First-principles data

[r2SCAN meta-GGA] PdPtIn2 (P4/mmm): size of the In NMR quadrupolar coupling CQ = 39.8 MHz, maximum indium nuclear quadrupole resonance (NQR) frequency = 6.32 MHz
[r2SCAN meta-GGA] tetragonal scandium bismuth oxide Sc₄Bi₂O (I4/mmm, #139): size of the O NMR quadrupolar coupling CQ = 1.94 MHz, maximum oxygen nuclear quadrupole resonance (NQR) frequency = 0.581 MHz
[r2SCAN meta-GGA] Sc2BiP (R-3m): size of the Bi NMR quadrupolar coupling CQ = 165 MHz, maximum bismuth nuclear quadrupole resonance (NQR) frequency = 27.5 MHz, electric field gradient (EFG) Vzz at phosphorus nuclei = -0.47 ×10²¹ V/m², EFG asymmetry parameter η at the P site = 0.00
[r2SCAN+rVV10] trigonal NaAgSbBr₆ (P312, #149): size of the Br NMR quadrupolar coupling CQ = 276 MHz, maximum bromine nuclear quadrupole resonance (NQR) frequency = 143 MHz
[r2SCAN+rVV10] triclinic C₁₇H₁₇NO₂S (P1̄, #2): size of the S NMR quadrupolar coupling CQ = 10.6 MHz, maximum sulfur nuclear quadrupole resonance (NQR) frequency = 5.34 MHz
[r2SCAN meta-GGA] Ir2TiAl (I4/mmm): size of the Al NMR quadrupolar coupling CQ = 0.863 MHz, maximum aluminum nuclear quadrupole resonance (NQR) frequency = 0.259 MHz
[r2SCAN+rVV10] monoclinic silver cadmium indium sulfide AgCdInS₃ (Cm, #8): size of the In NMR quadrupolar coupling CQ = 126 MHz, maximum indium nuclear quadrupole resonance (NQR) frequency = 20.9 MHz
[r2SCAN meta-GGA] tetragonal lanthanum zirconium rhodium arsenide La₂ZrRh₄As₃ (P4̄m2, #115): size of the Zr NMR quadrupolar coupling CQ = 24.8 MHz, maximum zirconium nuclear quadrupole resonance (NQR) frequency = 7.43 MHz
[r2SCAN meta-GGA] MgRh3B (Imm2): size of the B NMR quadrupolar coupling CQ = 0.346 MHz, maximum boron nuclear quadrupole resonance (NQR) frequency = 0.173 MHz
[r2SCAN meta-GGA] tetragonal hafnium germanate (I4₁/amd, #141): size of the Ge NMR quadrupolar coupling CQ = 33.6 MHz, maximum germanium nuclear quadrupole resonance (NQR) frequency = 5.60 MHz, electric field gradient (EFG) Vzz at oxygen nuclei = 8.15 ×10²¹ V/m², EFG asymmetry parameter η at the O site = 0.51, size of the O NMR quadrupolar coupling CQ = 5.05 MHz, maximum oxygen nuclear quadrupole resonance (NQR) frequency = 1.45 MHz
[r2SCAN meta-GGA] tetragonal TaVRu intermetallic (I4mm, #107): size of the V NMR quadrupolar coupling CQ = 0.550 MHz, maximum vanadium nuclear quadrupole resonance (NQR) frequency = 0.118 MHz, electric field gradient (EFG) Vzz at ruthenium nuclei = -2.87 ×10²¹ V/m², EFG asymmetry parameter η at the Ru site = 0.00, size of the Ru NMR quadrupolar coupling CQ = 32.0 MHz, maximum ruthenium nuclear quadrupole resonance (NQR) frequency = 9.59 MHz
[r2SCAN meta-GGA] monoclinic Sc₄GaAsTe₂ (P2/m, #10): size of the As NMR quadrupolar coupling CQ = 4.13 MHz, maximum arsenic nuclear quadrupole resonance (NQR) frequency = 2.06 MHz
[r2SCAN meta-GGA] monoclinic LaCoAl intermetallic (C2/m, #12): size of the Co NMR quadrupolar coupling CQ = 104 MHz, maximum cobalt nuclear quadrupole resonance (NQR) frequency = 22.1 MHz, electric field gradient (EFG) Vzz at aluminum nuclei = 2.81 ×10²¹ V/m², EFG asymmetry parameter η at the Al site = 0.92, size of the Al NMR quadrupolar coupling CQ = 9.95 MHz, maximum aluminum nuclear quadrupole resonance (NQR) frequency = 2.67 MHz
[r2SCAN meta-GGA] orthorhombic titanium gallium oxide Ti₃GaO (Cmcm, #63): size of the O NMR quadrupolar coupling CQ = 0.821 MHz, maximum oxygen nuclear quadrupole resonance (NQR) frequency = 0.221 MHz
[r2SCAN meta-GGA] orthorhombic strontium scandium silicide SrScSi₄ (Pbam, #55): size of the Sc NMR quadrupolar coupling CQ = 4.33 MHz, maximum scandium nuclear quadrupole resonance (NQR) frequency = 0.927 MHz
[r2SCAN+rVV10] monoclinic cesium potassium copper phosphide Cs₃KCu₂P₂ (Pm, #6): size of the Cu NMR quadrupolar coupling CQ = 57.5 MHz, maximum copper nuclear quadrupole resonance (NQR) frequency = 28.8 MHz